Task: estimate the r²SCAN result for chalcopyrite CdSiP2.
Answer: vibrational free energy (50 K) 49 meV/atom, vibrational free energy (100 K) 46 meV/atom, vibrational free energy (200 K) 32 meV/atom, vibrational free energy (298 K) 9 meV/atom, vibrational free energy (600 K) -101 meV/atom and vibrational free energy (1000 K) -304 meV/atom

Q: What does r2SCAN with HSE06 band edges give for Ta2Se deposited on O-terminated diamond(001) (remark: this method failed its lab check)?
A: The electron barrier is 2.91 eV and the hole barrier is 2.39 eV.

Q: What does rVV10 give for Na2N2C2SO (Pm, #6) (remark: doubtful)?
A: The hole mass (harmonic mean over directions) is 2.257 m_e.

Q: What does r2SCAN+rVV10 give for K7O2I2Br (I4/mmm, #139)?
A: The quadrupole coupling size (I) is 15.0 MHz, the highest NQR line (I) is 4.50 MHz, the field gradient Vzz (Br) is -1.45 ×10²¹ V/m², the field gradient's asymmetry (Br) is 0.00, the quadrupole coupling size (Br) is 10.8 MHz and the highest NQR line (Br) is 5.40 MHz.

Q: What does r²SCAN give for NaPd6Si4 (P-6m2, #187)?
A: The permittivity at 633 nm (ε1) is -1.6 and the permittivity at 633 nm (ε2) is 14.

Q: What does LDA give for ordered Mg0.2Zn0.8S0.6Se0.4 (R3m, #160)?
A: The calculated smallest direct gap is 1.415 eV.

Q: What does r2SCAN+rVV10 give for KBeVTe3 (P21/m, #11)?
A: The magnetisation is 0.14 T.

Q: What does r2SCAN with HSE06 band edges give for Mg on Al's site in wurtzite AlN (P63mc) (in the growth that favours it most) (remark: further charges may be stable)?
A: The formation energy with Fermi level in mid gap is 0.45 eV.

Task: estimate the HSE06 result for Ba3V(BO3)3 (R-3).
Answer: sizes of the largest moments within atomic spheres (V) 1.62 μB

Task: estimate the r²SCAN result for Mg2ZnN2 (C2/m).
Answer: hole mass (at 9° from a) 1.2 m_e, hole mass (at 9° from the normal to the ab plane) 2.3 m_e and hole mass (along b) 5.4 m_e

Q: What does r²SCAN give for BaPdSiGe2 (I4mm, #107)?
A: The resistivity times mean free path, ρλ (along c) is 19.80 10⁻¹⁶ Ω m².

Task: estimate the r²SCAN result for Ac2(CN2)S2 (C2/m, #12).
Answer: electron effective mass 1.20 m_e